First-principles data

Q: What does r2SCAN+rVV10 give for hexagonal Ba3Sr3Sb4As2 (space group P-62m)?
A: The Vzz at the As nucleus is 29.3 ×10²¹ V/m², the (Vxx − Vyy)/Vzz at the As site is 0.00, the As quadrupolar coupling constant CQ (absolute value) is 221 MHz and the highest NQR transition frequency for As is 110 MHz.

Q: What does r2SCAN+rVV10 give for rhombohedral Ti4SnTe8 (space group R-3m)?
A: The Vzz at the Sn nucleus is -2.06 ×10²¹ V/m² and the (Vxx − Vyy)/Vzz at the Sn site is 0.00.

Q: What does r2SCAN+rVV10 give for cubic Gd3SiI3 (space group I4_132)?
A: The Vzz at the Gd nucleus is 8.79 ×10²¹ V/m², the (Vxx − Vyy)/Vzz at the Gd site is 0.71, the Gd quadrupolar coupling constant CQ (absolute value) is 270 MHz, the highest NQR transition frequency for Gd is 146 MHz, the Vzz at the Si nucleus is 0.39 ×10²¹ V/m² and the (Vxx − Vyy)/Vzz at the Si site is 0.26.

Task: estimate the r2SCAN+rVV10 result for monoclinic ordered NiTe1.5Se0.5 (space group C2/m).
Answer: Vzz at the Se nucleus 3.06 ×10²¹ V/m² and (Vxx − Vyy)/Vzz at the Se site 0.38

Task: estimate the r2SCAN meta-GGA result for Ni9Sn2Te (space group P4/mmm).
Answer: Vzz at the Sn nucleus -0.52 ×10²¹ V/m², (Vxx − Vyy)/Vzz at the Sn site 0.00, Vzz at the Te nucleus 4.51 ×10²¹ V/m² and (Vxx − Vyy)/Vzz at the Te site 0.00

Task: estimate the r2SCAN meta-GGA result for tetragonal Ag2CuSbS4 (space group I-42m).
Answer: Vzz at the Sb nucleus 1.01 ×10²¹ V/m², (Vxx − Vyy)/Vzz at the Sb site 0.00, Sb quadrupolar coupling constant CQ (absolute value) 13.3 MHz, highest NQR transition frequency for Sb 3.98 MHz, Vzz at the S nucleus 17.4 ×10²¹ V/m² and (Vxx − Vyy)/Vzz at the S site 0.28

Q: What does r2SCAN+rVV10 give for monoclinic BaAg2SiTe2S2 (space group C2)?
A: The Vzz at the Ag nucleus is -11.3 ×10²¹ V/m², the (Vxx − Vyy)/Vzz at the Ag site is 0.60, the Vzz at the Ba nucleus is -3.58 ×10²¹ V/m², the (Vxx − Vyy)/Vzz at the Ba site is 0.40, the Ba quadrupolar coupling constant CQ (absolute value) is 20.4 MHz and the highest NQR transition frequency for Ba is 10.5 MHz.

Q: What does r2SCAN+rVV10 give for orthorhombic Rb2LiHgBr5 (space group Cmc2_1)?
A: The Vzz at the Li nucleus is -0.055 ×10²¹ V/m², the Li quadrupolar coupling constant CQ (absolute value) is 0.053 MHz and the highest NQR transition frequency for Li is 0.030 MHz.

Task: estimate the r2SCAN meta-GGA result for BaRh2GeP (space group I4mm).
Answer: Vzz at the Ba nucleus -10.1 ×10²¹ V/m², (Vxx − Vyy)/Vzz at the Ba site 0.00, Ba quadrupolar coupling constant CQ (absolute value) 57.5 MHz, highest NQR transition frequency for Ba 28.8 MHz, Vzz at the Rh nucleus 1.74 ×10²¹ V/m² and (Vxx − Vyy)/Vzz at the Rh site 0.47

Task: estimate the r2SCAN meta-GGA result for hexagonal Zr5NiPb3 (space group P6_3/mcm).
Answer: Vzz at the Ni nucleus 2.07 ×10²¹ V/m², (Vxx − Vyy)/Vzz at the Ni site 0.00, Ni quadrupolar coupling constant CQ (absolute value) 8.12 MHz, highest NQR transition frequency for Ni 4.06 MHz, Vzz at the Pb nucleus 21.5 ×10²¹ V/m² and (Vxx − Vyy)/Vzz at the Pb site 0.94

Q: What does r2SCAN meta-GGA give for monoclinic YCu2As2O4Se2 (space group C2/m)?
A: The Vzz at the As nucleus is -28.6 ×10²¹ V/m², the (Vxx − Vyy)/Vzz at the As site is 0.72, the As quadrupolar coupling constant CQ (absolute value) is 215 MHz, the highest NQR transition frequency for As is 116 MHz, the Vzz at the O nucleus is 8.14 ×10²¹ V/m² and the (Vxx − Vyy)/Vzz at the O site is 0.53.

Q: What does r2SCAN+U+rVV10 give for trigonal BaAgMnCl6 (space group P-31c)?
A: The Vzz at the Ag nucleus is 0.12 ×10²¹ V/m², the (Vxx − Vyy)/Vzz at the Ag site is 0.00, the Vzz at the Ba nucleus is 7.36 ×10²¹ V/m², the (Vxx − Vyy)/Vzz at the Ba site is 0.00, the Ba quadrupolar coupling constant CQ (absolute value) is 42.0 MHz and the highest NQR transition frequency for Ba is 21.0 MHz.

Q: What does r2SCAN meta-GGA give for monoclinic AuSO4 (space group C2/c)?
A: The Vzz at the S nucleus is -0.61 ×10²¹ V/m², the S quadrupolar coupling constant CQ (absolute value) is 1.03 MHz and the highest NQR transition frequency for S is 0.517 MHz.

Task: estimate the r2SCAN meta-GGA result for monoclinic Cu2Au3Zn2 (space group C2/m).
Answer: Vzz at the Cu nucleus -2.64 ×10²¹ V/m², (Vxx − Vyy)/Vzz at the Cu site 0.92, Cu quadrupolar coupling constant CQ (absolute value) 14.0 MHz, highest NQR transition frequency for Cu 7.93 MHz, Vzz at the Zn nucleus 6.56 ×10²¹ V/m² and (Vxx − Vyy)/Vzz at the Zn site 0.07

Task: estimate the r2SCAN meta-GGA result for monoclinic AgInSn3 (space group C2/m).
Answer: Vzz at the Ag nucleus 1.34 ×10²¹ V/m², (Vxx − Vyy)/Vzz at the Ag site 0.53, Vzz at the In nucleus 7.07 ×10²¹ V/m², (Vxx − Vyy)/Vzz at the In site 0.35, In quadrupolar coupling constant CQ (absolute value) 132 MHz and highest NQR transition frequency for In 21.8 MHz

Task: estimate the r2SCAN+rVV10 result for rhombohedral Y8BTe4Se3 (space group R-3m).
Answer: Vzz at the B nucleus -0.02 ×10²¹ V/m², Vzz at the Se nucleus -1.95 ×10²¹ V/m² and (Vxx − Vyy)/Vzz at the Se site 0.21

Q: What does r2SCAN+U+rVV10 give for rhombohedral Na6TiBr8 (space group R-3m)?
A: The Vzz at the Ti nucleus is 4.37 ×10²¹ V/m², the (Vxx − Vyy)/Vzz at the Ti site is 0.00, the Ti quadrupolar coupling constant CQ (absolute value) is 26.1 MHz and the highest NQR transition frequency for Ti is 5.59 MHz.

Task: estimate the r2SCAN+U result for tetragonal MgMn(SeO4)2 (space group I-4m2).
Answer: Vzz at the Mg nucleus -0.01 ×10²¹ V/m², (Vxx − Vyy)/Vzz at the Mg site 0.01, Mg quadrupolar coupling constant CQ (absolute value) 0.049 MHz, highest NQR transition frequency for Mg 0.015 MHz, Vzz at the Mn nucleus 0.34 ×10²¹ V/m² and (Vxx − Vyy)/Vzz at the Mn site 0.02

Task: estimate the r2SCAN meta-GGA result for cubic Ag4InSb (space group F-43m).
Answer: Vzz at the Ag nucleus -10.4 ×10²¹ V/m², (Vxx − Vyy)/Vzz at the Ag site 0.00, Vzz at the In nucleus 0.00 ×10²¹ V/m² and Vzz at the Sb nucleus 0.00 ×10²¹ V/m²

Task: estimate the r2SCAN meta-GGA result for Fe2Ni8Ge (space group C2/m).
Answer: Vzz at the Fe nucleus -0.91 ×10²¹ V/m², (Vxx − Vyy)/Vzz at the Fe site 0.91, Vzz at the Ge nucleus -1.37 ×10²¹ V/m², (Vxx − Vyy)/Vzz at the Ge site 0.19, Ge quadrupolar coupling constant CQ (absolute value) 6.48 MHz and highest NQR transition frequency for Ge 1.08 MHz

Task: estimate the r2SCAN meta-GGA result for orthorhombic Cr2MnFe (space group Pmmm).
Answer: Vzz at the Mn nucleus -1.89 ×10²¹ V/m², (Vxx − Vyy)/Vzz at the Mn site 0.34, Mn quadrupolar coupling constant CQ (absolute value) 15.1 MHz, highest NQR transition frequency for Mn 4.42 MHz, Vzz at the Fe nucleus -2.56 ×10²¹ V/m² and (Vxx − Vyy)/Vzz at the Fe site 0.29

Task: estimate the r2SCAN meta-GGA result for tetragonal Y7Co4InGe12 (space group P4/m).
Answer: Vzz at the Co nucleus 3.40 ×10²¹ V/m², (Vxx − Vyy)/Vzz at the Co site 0.41, Co quadrupolar coupling constant CQ (absolute value) 34.6 MHz, highest NQR transition frequency for Co 7.28 MHz, Vzz at the In nucleus -11.0 ×10²¹ V/m² and (Vxx − Vyy)/Vzz at the In site 0.00

Q: What does r2SCAN meta-GGA give for tetragonal Ti2Mn2Ir2AlSi (space group P-4m2)?
A: The Vzz at the Mn nucleus is 6.34 ×10²¹ V/m², the (Vxx − Vyy)/Vzz at the Mn site is 0.18, the Mn quadrupolar coupling constant CQ (absolute value) is 50.6 MHz, the highest NQR transition frequency for Mn is 15.1 MHz, the Vzz at the Al nucleus is 0.20 ×10²¹ V/m² and the (Vxx − Vyy)/Vzz at the Al site is 0.83.

Q: What does r2SCAN meta-GGA give for trigonal AgVTeO6 (space group P-31c)?
A: The Vzz at the Ag nucleus is 0.74 ×10²¹ V/m², the (Vxx − Vyy)/Vzz at the Ag site is 0.00, the Vzz at the V nucleus is 1.46 ×10²¹ V/m², the (Vxx − Vyy)/Vzz at the V site is 0.00, the V quadrupolar coupling constant CQ (absolute value) is 1.84 MHz and the highest NQR transition frequency for V is 0.394 MHz.